rVV10 run on SrCaN2H (P-1, no. 2) (remark: doubtful: it includes the strain energy of another functional's geometry) finished: energy relative to the composition-weighted average of Sr2N2H and Ca2N2H in their C2/c forms = 10.79 meV/atom